Simulation summary

PBEsol+U predicts that a (001)-oriented surface of CuZrF6 (copper(II) hexafluorozirconate) (space group C2/m) (film 12.4 angstroms in thickness) (remark: doubtful: it includes the strain energy of another functional's geometry) has a specific surface energy of 0.3 J/m2.